compound & symmetry & theory & result \\
\hline
Mn-Cu-Au-Ga compound MnCuAuGa & F4̄3m & r2SCAN meta-GGA & reflectance dip wavelength 530 nm; dip reflectance 44 % \\
SnVSbO6 & P42nm & r2SCAN+U & shear modulus of elasticity 100 GPa; Young's modulus E 260 GPa; Poisson's coefficient ν 0.30; crystallographic density Dx 6.28 g/cc; incompressibility K 213 GPa; universal elastic anisotropy index 1.4 \\
Fe-Cu compound Fe₃Cu & P6₃/mmc & SevenNet-l3i5 (machine-learned potential) & volume per atom 11.9 Å³/atom \\
Rh-Al compound Rh₂Al₃ & I4/mmm & HISS & calculated band gap 0.00 eV \\